r2SCAN predicts that monoclinic Cu2GeS3 has a vibrational entropy at 50 K of 19.8 J/(mol K), a vibrational entropy at 100 K of 60.0 J/(mol K), a vibrational entropy at 200 K of 130.8 J/(mol K), a vibrational entropy at 298 K of 182.4 J/(mol K), a vibrational entropy at 600 K of 281.4 J/(mol K) and a vibrational entropy at 1000 K of 356.4 J/(mol K). When it is measured, the standard entropy is 190.3 J/(mol K) (298 K, EMF). r2SCAN gives InSm2Ge2 [P4/mbm, No. 127] a DOS at E_F of 0.42 per eV per atom, a γ_bare of 4.95 mJ/(mol K²) and a mass per unit volume of 7.81 g/cm3. r2SCAN predicts that CaSO4 [P6422, No. 181] has a C_V,m at 50 K of 18.0 J/(mol K), a C_V,m at 100 K of 47.4 J/(mol K), a C_V,m at 200 K of 79.2 J/(mol K), a C_V,m at 298 K of 98.4 J/(mol K), a C_V,m at 600 K of 128.4 J/(mol K) and a C_V,m at 1000 K of 141.0 J/(mol K). As measured, CaSO4 (P6422) has a heat capacity of 99.6 J/(mol K) (soluble β, 298.15 K). r2SCAN gives RuCrTi2 [P4/mmm, No. 123] a formation energy relative to the convex hull of 49 meV/atom, a cohesive energy per atom of 5.17 eV atom⁻¹, a DOS at E_F of 0.81 per eV per atom, a γ_bare of 7.68 mJ/(mol K²) and a mass per unit volume of 7.13 g/cm3. PBEsol+DMFT gives IrRuSrSe6 [P312, No. 149] a linear specific heat coefficient γ of 10.476 mJ/(mol K²). PET-OMat, harmonic, on a structure that the potential relaxed and DFT didn't predicts that GaFeMg [Cmcm, No. 63] has a MLIP ratio of the top to the bottom of the first phonon gap (1 if gapless) of 1, a vibrational zero-point energy calculated with a machine learning force field of 33.3 meV/atom and a S_vib (298 K, MLIP) of 93.3 J/(mol K). r2SCAN gives Ni3Sb with Zn on 3 of 6 Sb sites a volume change relative to the constituent elements of -13.92 %, a Δ_fH of -0.0967 eV/atom and a ΔE vs. competing phases of 0.0305 eV/atom. r2SCAN gives Rh4Y3 [R-3, No. 148] a formation energy relative to the convex hull of 80 meV/atom, a cohesive energy per atom of 5.63 eV atom⁻¹, a DOS at E_F of 0.54 per eV per atom, a γ_bare of 8.89 mJ/(mol K²) and a mass per unit volume of 8.54 g/cm3. PET-MAD, harmonic, at constant volume, on a structure that the potential relaxed and DFT didn't predicts that PdAg3YO4 [Pnma, No. 62] has a lattice specific heat C_v at 298 K (harmonic phonons, ML potential) of 189.0 J/(mol K). r2SCAN gives WPtCuO6 [Pc, No. 7] a C_V,m at 50 K of 22.5 J/(mol K), a C_V,m at 100 K of 65.7 J/(mol K), a C_V,m at 200 K of 129.6 J/(mol K), a C_V,m at 298 K of 166.5 J/(mol K), a C_V,m at 600 K of 206.1 J/(mol K) and a C_V,m at 1000 K of 216.9 J/(mol K). r2SCAN predicts that Al3Rh2Ba3 [Pnma, No. 62] has a formation energy relative to the convex hull of 241 meV/atom, a cohesive energy per atom of 3.88 eV atom⁻¹, a DOS at E_F of 0.50 per eV per atom, a γ_bare of 9.52 mJ/(mol K²) and a mass per unit volume of 5.45 g/cm3. PBEsol+DMFT predicts that a MnYSiN(100) slab [P4/nmm, No. 129] (3.6-Å-thick slab) has a linear specific heat coefficient γ of 25.164 mJ/(mol K²). r2SCAN predicts that OsEu6O12 [R-3, No. 148] has a formation energy relative to the convex hull of 0.0 meV/atom, a cohesive energy per atom of 5.69 eV atom⁻¹, a DOS at E_F of 0.71 per eV per atom, a γ_bare of 31.7 mJ/(mol K²), a mass per unit volume of 7.92 g/cm3 and a ΔE_f with SOC of -2.806 eV atom⁻¹. r2SCAN predicts that AlAu2Mg3 [Immm, No. 71] has a formation energy relative to the convex hull of 83 meV/atom, a cohesive energy per atom of 3.03 eV atom⁻¹, a DOS at E_F of 0.29 per eV per atom, a γ_bare of 4.14 mJ/(mol K²), a mass per unit volume of 7.15 g/cm3 and a ΔE_f with SOC of -0.450 eV atom⁻¹. r2SCAN predicts that GaRuNiNb [I-4m2, No. 119] has a formation energy relative to the convex hull of 97 meV/atom, a cohesive energy per atom of 5.45 eV atom⁻¹, a DOS at E_F of 0.19 per eV per atom, a γ_bare of 1.76 mJ/(mol K²) and a mass per unit volume of 9.61 g/cm3. PBEsol+DMFT gives Pt3Fe3NbTi [Pmm2, No. 25] (1:1 superlattice) a linear specific heat coefficient γ of 68.208 mJ/(mol K²). r2SCAN predicts that Hf6AuAl2 [P-62m] has a formation energy relative to the convex hull of 26 meV/atom, a cohesive energy per atom of 5.78 eV atom⁻¹, a DOS at E_F of 0.65 per eV per atom, a γ_bare of 13.86 mJ/(mol K²), a mass per unit volume of 11.97 g/cm3 and a ΔE_f with SOC of -0.376 eV atom⁻¹. PBEsol+DMFT predicts that ZrWMoN2 [Cc] has a linear specific heat coefficient γ of 4.625 mJ/(mol K²). r2SCAN predicts that RuCu2BiO6 [C2/c, No. 15] has a formation energy relative to the convex hull of 119 meV/atom, a cohesive energy per atom of 4.25 eV atom⁻¹, a DOS at E_F of 0.07 per eV per atom, a γ_bare of 1.6 mJ/(mol K²), a mass per unit volume of 6.96 g/cm3 and a ΔE_f with SOC of -0.867 eV atom⁻¹. PBEsol+DMFT predicts that D019 GaFe3 has a linear specific heat coefficient γ of 85.92 mJ/(mol K²). a learned potential, quasi-harmonic to first order, at constant pressure, without any electrons' part, on a structure that the potential relaxed and DFT didn't predicts that TiSc3LaS8 [R-3m, No. 166] has a molar heat capacity C_p at 300 K using a machine-learning force field of 295 J/(mol K). r2SCAN predicts that Nb2HfGe2 [P4/mbm, No. 127] has a formation energy relative to the convex hull of 47 meV/atom, a cohesive energy per atom of 6.01 eV atom⁻¹, a DOS at E_F of 0.23 per eV per atom, a γ_bare of 2.75 mJ/(mol K²), a mass per unit volume of 9.81 g/cm3 and a ΔE_f with SOC of -0.619 eV atom⁻¹. PBEsol+DMFT gives Ni3LiC [Pm-3m, No. 221] a linear specific heat coefficient γ of 29.030 mJ/(mol K²). r2SCAN+rVV10 gives AmOI [P4/nmm, No. 129] a formation energy relative to the convex hull of 0.0 meV/atom, a cohesive energy per atom of 4.90 eV atom⁻¹, a DOS at E_F of 0.30 per eV per atom, a γ_bare of 2.13 mJ/(mol K²), a mass per unit volume of 8.66 g/cm3 and a ΔE_f with SOC of -2.637 eV atom⁻¹.